Mg2PdZn (P4/mmm) was studied in revPBE, where its unit cell volume equals 69.76 Å³, its number of atoms in the cell equals 4 and its volume per atom equals 17.44 Å³.